Computed values

Calculations on SrAlIrO6 (P312) with r2SCAN meta-GGA yield a N(E_F) with SOC of 0.27 per eV per atom. Calculations on Ca4PdPt2 (R-3m) with r2SCAN meta-GGA yield a N(E_F) with SOC of 0.29 per eV per atom. With r²SCAN+rVV10, we obtain for Ba2Pd4Bi3Sb (P-4m2) a N(E_F) with SOC of 0.50 per eV per atom. Calculations on ZrPtGa (P-62m) with r2SCAN meta-GGA yield a N(E_F) with SOC of 0.23 per eV per atom.